First-principles data

r2SCAN with HSE06 band edges gives the Nb/diamond(111) interface (remark: this method failed its lab check) an E<sub>c</sub> − E<sub>F</sub> at the interface of 4.15 eV and an E<sub>F</sub> − E<sub>v</sub> at the interface of 1.14 eV. r²SCAN gives O substituting for P at the TiN(001)/InP(001) interface (at a coverage of 1.43 × 10¹⁴ atoms cm⁻²) (remark: a nearly equal site gives another shift; the Fermi level reaches a band edge; a lone dopant may differ; an idealized interface; this method failed its lab check on Si and Ge) an n-type Schottky barrier height of -0.02 eV and a barrier height for hole injection from the contact of 1.05 eV. r2SCAN+rVV10 with HSE06 band edges gives I4/mcm Fe2B(101) on P21/c HfO2(10-1) (remark: this method failed a lab check: a barrier's change between two metals on one substrate) an E<sub>c</sub> − E<sub>F</sub> at the interface of 1.88 eV and an E<sub>F</sub> − E<sub>v</sub> at the interface of 3.79 eV. r2SCAN+rVV10 with HSE06 band edges predicts that Zr<sub>2</sub>N<sub>2</sub>S(0001) [P6<sub>3</sub>/mmc] contacted by Tc(0001) [P6<sub>3</sub>/mmc] (remark: this method failed a lab check: a barrier's change between two metals on one substrate) has an E<sub>c</sub> − E<sub>F</sub> at the interface of -0.10 eV and an E<sub>F</sub> − E<sub>v</sub> at the interface of 1.53 eV. r2SCAN+rVV10 with HSE06 band edges predicts that Cu(001) on WO3(010) (monoclinic tungsten trioxide structure) has an E<sub>c</sub> − E<sub>F</sub> at the interface of 0.03 eV. r2SCAN+rVV10 with HSE06 band edges predicts that CaZn<sub>2</sub>P<sub>2</sub>(0001) [P-3m1] contacted by YGe(111) [Cmcm] (remark: this method failed a lab check: a barrier's change between two metals on one substrate) has an E<sub>c</sub> − E<sub>F</sub> at the interface of 0.959 eV and an E<sub>F</sub> − E<sub>v</sub> at the interface of 0.538 eV. r2SCAN+rVV10 with HSE06 band edges predicts that SrZnO<sub>2</sub>(001) [Pnma] contacted by In(101) [I4/mmm] (remark: this method failed a lab check: a barrier's change between two metals on one substrate) has an E<sub>c</sub> − E<sub>F</sub> at the interface of 0.45 eV and an E<sub>F</sub> − E<sub>v</sub> at the interface of 3.41 eV. r2SCAN with hybrid band edges predicts that the GaN/amorphous La<sub>0.6</sub>Y<sub>0.4</sub>O<sub>1.5</sub> interface (remark: a learned potential made the glass; this method failed a lab check: barrier for electrons) has a conduction band offset E<sub>c</sub>(La<sub>0.6</sub>Y<sub>0.4</sub>O<sub>1.5</sub>) − E<sub>c</sub>(GaN) of 1.872 eV. r2SCAN+rVV10 with HSE06 band edges predicts that SrO(100) [Fm-3m] contacted by TiW(100) [Fd-3m] [bcc (100)] (remark: this method failed a lab check: a barrier's change between two metals on one substrate) has an E<sub>c</sub> − E<sub>F</sub> at the interface of 0.406 eV and an E<sub>F</sub> − E<sub>v</sub> at the interface of 4.37 eV. r2SCAN+rVV10 with HSE06 band edges gives Ba<sub>2</sub>OTe(001) [P4/nmm] contacted by HoHg(110) [Pm-3m], fit 2 (remark: this method failed a lab check: a barrier's change between two metals on one substrate; 4f levels left out) an E<sub>c</sub> − E<sub>F</sub> at the interface of 0.270 eV and an E<sub>F</sub> − E<sub>v</sub> at the interface of 2.15 eV. r2SCAN+rVV10 with HSE06 band edges predicts that La<sub>2</sub>SiO<sub>5</sub>(100) [P2<sub>1</sub>/c] contacted by MgAg(100) [Pm-3m] (remark: this method failed a lab check: a barrier's change between two metals on one substrate) has an E<sub>c</sub> − E<sub>F</sub> at the interface of 1.43 eV and an E<sub>F</sub> − E<sub>v</sub> at the interface of 4.81 eV. r2SCAN+rVV10 with HSE06 band edges predicts that Mo(110) on SrO-ended SrTiO3(001) (cubic perovskite structure) has an E<sub>c</sub> − E<sub>F</sub> at the interface of 0.13 eV. r2SCAN+rVV10 with HSE06 band edges predicts that HfO<sub>2</sub>(001) [P4<sub>2</sub>/nmc] contacted by TaN(100) [Fm-3m] (remark: this method failed a lab check: a barrier's change between two metals on one substrate) has an E<sub>c</sub> − E<sub>F</sub> at the interface of 1.17 eV and an E<sub>F</sub> − E<sub>v</sub> at the interface of 5.14 eV. r2SCAN with HSE06 band edges predicts that the TiSi<sub>2</sub>/SiGe(100) interface has an E<sub>c</sub> − E<sub>F</sub> at the interface of 0.595 eV and an E<sub>F</sub> − E<sub>v</sub> at the interface of 0.439 eV. r²SCAN gives Bi in place of Si at the interface of C54-TiSi2(311) on Si(111) (1.3×10¹⁴ per cm²) (remark: an idealized interface; this method failed its lab check) an n-type Schottky barrier height of 0.18 eV and a barrier height for hole injection from the contact of 0.60 eV. r2SCAN+rVV10 with HSE06 band edges gives SrZrO<sub>3</sub>(001) [Pnma] contacted by Co<sub>2</sub>MnSi(110) [Fm-3m] (remark: this method failed a lab check: a barrier's change between two metals on one substrate) an E<sub>c</sub> − E<sub>F</sub> at the interface of 1.47 eV and an E<sub>F</sub> − E<sub>v</sub> at the interface of 3.84 eV. r2SCAN+rVV10 with HSE06 band edges gives K<sub>2</sub>S(111) [Fm-3m] contacted by In(101) [I4/mmm] (remark: this method failed a lab check: a barrier's change between two metals on one substrate) an E<sub>c</sub> − E<sub>F</sub> at the interface of 0.655 eV and an E<sub>F</sub> − E<sub>v</sub> at the interface of 2.70 eV. r2SCAN+rVV10 with HSE06 band edges gives CaGa<sub>4</sub>O<sub>7</sub>(20-1) [C2/c] contacted by W(111) [Im-3m] (remark: this method failed a lab check: a barrier's change between two metals on one substrate) an E<sub>c</sub> − E<sub>F</sub> at the interface of 0.618 eV and an E<sub>F</sub> − E<sub>v</sub> at the interface of 3.87 eV. r2SCAN+rVV10 with HSE06 band edges gives the As(01-12)–1L MoSSe (Se side down) interface (remark: this method failed a lab check: a barrier's change between two contacts, against spectra) an E<sub>c</sub> − E<sub>F</sub> at the interface of 0.82 eV and an E<sub>F</sub> − E<sub>v</sub> at the interface of 1.127 eV. r2SCAN with HSE06 band edges predicts that Rh on AlGaAs2(001) (remark: this method failed a lab check: a barrier's change between two contacts on one III–V crystal; this method failed a lab check: a barrier's change between two nitrides or other such compounds on Si or Ge) has an E<sub>c</sub> − E<sub>F</sub> at the interface of 1.09 eV and an E<sub>F</sub> − E<sub>v</sub> at the interface of 0.65 eV. r2SCAN+rVV10 with HSE06 band edges gives Ba<sub>2</sub>ZrS<sub>4</sub>(001) [I4/mmm] contacted by TaMoN(001) [P4/nmm] (remark: this method failed a lab check: a barrier's change between two metals on one substrate) an E<sub>c</sub> − E<sub>F</sub> at the interface of -0.454 eV and an E<sub>F</sub> − E<sub>v</sub> at the interface of 1.82 eV. r2SCAN+rVV10 with HSE06 band edges gives Zn<sub>2</sub>SnO<sub>4</sub>(001) [Imma] [spinel (100)] contacted by FeAl<sub>3</sub>Si<sub>2</sub>(001) [Pbcn] (remark: this method failed a lab check: a barrier's change between two metals on one substrate) an E<sub>c</sub> − E<sub>F</sub> at the interface of -0.111 eV and an E<sub>F</sub> − E<sub>v</sub> at the interface of 2.93 eV. r2SCAN with HSE06 band edges predicts that the Y<sub>3</sub>Au<sub>2</sub>/SiGe(100) interface (remark: this method failed its lab check) has an E<sub>c</sub> − E<sub>F</sub> at the interface of 0.44 eV and an E<sub>F</sub> − E<sub>v</sub> at the interface of 0.60 eV. r2SCAN+rVV10 with HSE06 band edges gives KYS<sub>2</sub>(10-11) [R-3m] contacted by CoPt(100) [P4/mmm] (remark: this method failed a lab check: a barrier's change between two metals on one substrate) an E<sub>c</sub> − E<sub>F</sub> at the interface of 1.51 eV and an E<sub>F</sub> − E<sub>v</sub> at the interface of 1.74 eV. r2SCAN+rVV10 with HSE06 band edges predicts that Sr<sub>4</sub>P<sub>2</sub>O(001) [I4/mmm] contacted by Pt<sub>2</sub>Te<sub>3</sub>(0001) [R-3m] (remark: this method failed a lab check: a barrier's change between two metals on one substrate) has an E<sub>c</sub> − E<sub>F</sub> at the interface of 1.24 eV and an E<sub>F</sub> − E<sub>v</sub> at the interface of 0.67 eV. r2SCAN with HSE06 band edges predicts that the AgZn/Ge(110) interface (remark: this method failed its lab check) has an E<sub>c</sub> − E<sub>F</sub> at the interface of 0.67 eV and an E<sub>F</sub> − E<sub>v</sub> at the interface of -0.01 eV. r2SCAN+rVV10 with HSE06 band edges predicts that PdSe(001) [P4<sub>2</sub>/mbc] contacted by SrNb<sub>4</sub>O<sub>6</sub>(001) [P4/mmm] (remark: this method failed a lab check: a barrier's change between two metals on one substrate) has an E<sub>c</sub> − E<sub>F</sub> at the interface of 0.20 eV and an E<sub>F</sub> − E<sub>v</sub> at the interface of 0.71 eV. r2SCAN with HSE06 band edges gives Mg on Ge(001) an E<sub>c</sub> − E<sub>F</sub> at the interface of 0.41 eV and an E<sub>F</sub> − E<sub>v</sub> at the interface of 0.24 eV. r2SCAN+rVV10 with HSE06 band edges gives Fm-3m Au(100) on Fm-3m NaBr(100) (remark: this method failed a lab check: a barrier's change between two metals on one substrate) an E<sub>c</sub> − E<sub>F</sub> at the interface of 2.75 eV and an E<sub>F</sub> − E<sub>v</sub> at the interface of 2.58 eV. r2SCAN+rVV10 with HSE06 band edges gives W(110) on Al-ended LiAlO2(101) (γ-LiAlO2 structure) an E<sub>c</sub> − E<sub>F</sub> at the interface of 2.94 eV. r2SCAN with hybrid band edges predicts that the 4H-SiC/amorphous Al<sub>0.8</sub>Ca<sub>0.2</sub>O<sub>0.85</sub>N<sub>0.37</sub> interface (remark: a learned potential made the glass; this method failed a lab check: barrier for electrons) has a conduction band offset E<sub>c</sub>(Al<sub>0.8</sub>Ca<sub>0.2</sub>O<sub>0.85</sub>N<sub>0.37</sub>) − E<sub>c</sub>(4H-SiC) of 0.616 eV. r2SCAN+rVV10 with HSE06 band edges gives AlGa<sub>3</sub>N<sub>4</sub>(010) [Cm] [wurtzite (11-20)] contacted by IrO<sub>2</sub>(100) [P4<sub>2</sub>/mnm] (remark: this method failed a lab check: a barrier's change between two metals on one substrate) an E<sub>c</sub> − E<sub>F</sub> at the interface of 1.96 eV and an E<sub>F</sub> − E<sub>v</sub> at the interface of 1.77 eV.